rhombohedral NiTeF2 (R-3m, #166) by r2SCAN+U+rVV10 -> energy above hull (E_hull) 240 meV per atom, DOS at the Fermi level 0.23 per eV per atom, unrenormalized Sommerfeld coefficient γ0 2.16 mJ/(mol K²), density ρ 5.00 g/cm3, formation energy with SOC -1.484 eV atom⁻¹
tetragonal GaRu5Hf4 (P4/mmm, #123) by r²SCAN -> energy above hull (E_hull) 7 meV per atom, crystal binding energy relative to isolated atoms 6.76 eV atom⁻¹, DOS at the Fermi level 0.19 per eV per atom, unrenormalized Sommerfeld coefficient γ0 4.4 mJ/(mol K²), density ρ 13.21 g/cm3, formation energy with SOC -0.796 eV atom⁻¹
tetragonal Al8Cr4Gd (I4/mmm, #139) by r²SCAN -> energy above hull (E_hull) 2 meV per atom, crystal binding energy relative to isolated atoms 3.89 eV atom⁻¹, DOS at the Fermi level 0.27 per eV per atom, unrenormalized Sommerfeld coefficient γ0 8.5 mJ/(mol K²), density ρ 4.55 g/cm3
orthorhombic In2ZnPdIr2Zr3 (Amm2, #38) by r²SCAN -> energy above hull (E_hull) 7 meV per atom, crystal binding energy relative to isolated atoms 5.39 eV atom⁻¹, DOS at the Fermi level 0.59 per eV per atom, unrenormalized Sommerfeld coefficient γ0 12.51 mJ/(mol K²), density ρ 10.61 g/cm3, formation energy with SOC -0.755 eV atom⁻¹
tetragonal Sn2Pd2LuLaLi2 (P-4m2, #115) by r²SCAN -> energy above hull (E_hull) 24 meV per atom, crystal binding energy relative to isolated atoms 4.06 eV atom⁻¹, DOS at the Fermi level 0.016 per eV per atom, unrenormalized Sommerfeld coefficient γ0 0.32 mJ/(mol K²), density ρ 8.20 g/cm3, formation energy with SOC -0.792 eV atom⁻¹
amorphous Co72Si18Ta10 by r²SCAN (remark: a learned potential made the glass) -> vibrational entropy S_vib at 300 K 3.45 k_B per atom, zero-point energy 39.6 meV per atom
tetragonal Bi4InAg3Sr2 (P-4m2, #115) by r2SCAN+rVV10 -> energy above hull (E_hull) 124 meV per atom, crystal binding energy relative to isolated atoms 2.96 eV atom⁻¹, DOS at the Fermi level 0.22 per eV per atom, unrenormalized Sommerfeld coefficient γ0 5.3 mJ/(mol K²), density ρ 8.19 g/cm3, formation energy with SOC -0.315 eV atom⁻¹
non-crystalline Si-N-H (14 at.% N and 7 at.% H, balance Si, ρ = 2.344 g/cm³) by r2SCAN+rVV10 (remark: a learned potential made the glass) -> vibrational entropy S_vib at 300 K 2.10 k_B per atom, zero-point energy 79.4 meV per atom
orthorhombic Ni3CaBaGe2 (Pmma, #51) by r²SCAN -> energy above hull (E_hull) 44 meV per atom, crystal binding energy relative to isolated atoms 4.14 eV atom⁻¹, DOS at the Fermi level 0.54 per eV per atom, unrenormalized Sommerfeld coefficient γ0 8.89 mJ/(mol K²), density ρ 5.91 g/cm3
Ni3Ga7 with Cu substituted for 2 of the 6 Ni atoms and Bi for 7 of the 14 Ga atoms by r²SCAN (remark: it fails the test of stability) -> volumetric change from elements to compound -6.35 %, formation energy 0.00958 eV/atom, energy above competing phases 0.24 eV/atom
tetragonal Ga3ZnCu4La2 (P-4m2, #115) by r²SCAN -> energy above hull (E_hull) 25 meV per atom, crystal binding energy relative to isolated atoms 3.77 eV atom⁻¹, DOS at the Fermi level 0.69 per eV per atom, unrenormalized Sommerfeld coefficient γ0 16.2 mJ/(mol K²), density ρ 7.33 g/cm3
tetragonal GaIn3Zn4Ba2 (P-4m2, #115) by r²SCAN -> energy above hull (E_hull) 72 meV per atom, crystal binding energy relative to isolated atoms 2.37 eV atom⁻¹, DOS at the Fermi level 0.41 per eV per atom, unrenormalized Sommerfeld coefficient γ0 9.8 mJ/(mol K²), density ρ 6.38 g/cm3
rhombohedral Pt7Ca3Si2 (R-3m, #166) by r²SCAN -> energy above hull (E_hull) 16 meV per atom, crystal binding energy relative to isolated atoms 5.64 eV atom⁻¹, DOS at the Fermi level 0.33 per eV per atom, unrenormalized Sommerfeld coefficient γ0 9.4 mJ/(mol K²), density ρ 11.87 g/cm3, formation energy with SOC -0.996 eV atom⁻¹
orthorhombic SnInMgLa (Pmmm, #47) by r²SCAN -> energy above hull (E_hull) 81 meV per atom, crystal binding energy relative to isolated atoms 3.38 eV atom⁻¹, DOS at the Fermi level 0.44 per eV per atom, unrenormalized Sommerfeld coefficient γ0 4.12 mJ/(mol K²), density ρ 6.13 g/cm3, formation energy with SOC -0.557 eV atom⁻¹
monoclinic AuY4O7 (C2/m, #12) by r²SCAN -> energy above hull (E_hull) 174 meV per atom, crystal binding energy relative to isolated atoms 6.42 eV atom⁻¹, DOS at the Fermi level 0.04 per eV per atom, unrenormalized Sommerfeld coefficient γ0 1.2 mJ/(mol K²), density ρ 6.70 g/cm3, formation energy with SOC -3.110 eV atom⁻¹
trigonal Sn3MoSe8 (P3m1, #156) by PBEsol+DMFT -> γel 7.49 mJ/(mol K²)
orthorhombic RuMgY2 (Pnma, #62) by r²SCAN -> energy above hull (E_hull) 71 meV per atom, crystal binding energy relative to isolated atoms 4.28 eV atom⁻¹, DOS at the Fermi level 0.56 per eV per atom, unrenormalized Sommerfeld coefficient γ0 5.24 mJ/(mol K²), density ρ 4.94 g/cm3
tetragonal Ga2Te5 (digallium pentatelluride) (I4/m, #87) by r²SCAN -> mean linear thermal expansivity at 300 K 13.55 ppm/K, linear thermal expansivity normal to the c-axis at 300 K 16.01 ppm/K, linear thermal expansivity along c at 300 K 8.636 ppm/K, macroscopic Grüneisen parameter at 300 K 0.592, heat capacity Cp at 300 K 170.38 J/(mol K), 298.15 K entropy 307.30 J/(mol K)
2H-chromium diselenide (CrSe2) by r2SCAN+rVV10 -> vibrational contribution to the entropy at 50 K 8.1 J/(mol K), vibrational contribution to the entropy at 100 K 29.1 J/(mol K), vibrational contribution to the entropy at 200 K 66.6 J/(mol K), vibrational contribution to the entropy at 298 K 93.0 J/(mol K), vibrational contribution to the entropy at 600 K 143.4 J/(mol K), vibrational contribution to the entropy at 1000 K 180.9 J/(mol K)
tetragonal Ga3Os (P42/mnm, #136) by first-order quasi-harmonic phonons in HSE06 (with r2SCAN's k-mesh correction) -> average linear thermal expansion coefficient at 300 K (HSE06) 5.6 ppm/K, HSE06 average coefficient of linear thermal expansion between 300 and 1000 K 6.0 ppm/K, thermodynamic Grüneisen parameter at 300 K calculated with the HSE06 hybrid functional 1.04, HSE06-calculated thermal pressure slope αV·KT at 300 K 2.27 MPa/K, KR (300 K, HSE06) 133.3 GPa, HSE06 isobaric heat capacity at 300 K 94.4 J/(mol K)
monoclinic BiSn2Au6 (C2/c, #15) by r²SCAN -> energy above hull (E_hull) 62 meV per atom, crystal binding energy relative to isolated atoms 3.26 eV atom⁻¹, DOS at the Fermi level 0.34 per eV per atom, unrenormalized Sommerfeld coefficient γ0 7.20 mJ/(mol K²), density ρ 13.63 g/cm3, formation energy with SOC 0.020 eV atom⁻¹
LaTi2Ga2 (I4/mmm) by PBEsol+DMFT -> γel 30.815 mJ/(mol K²)
tetragonal Sc2Ba3F12 (P4/mbm, #127) by r²SCAN -> heat capacity Cv at 50 K 80 J/(mol K), heat capacity Cv at 100 K 192 J/(mol K), heat capacity Cv at 200 K 321 J/(mol K), heat capacity Cv at 298 K 371 J/(mol K), heat capacity Cv at 600 K 410 J/(mol K), heat capacity Cv at 1000 K 418 J/(mol K)
tetragonal ZrGeSb (P4/nmm, #129) by r2SCAN, harmonic, at constant volume -> lattice specific heat at 298 K in the harmonic approximation (r2SCAN) 71.4 J/(mol K)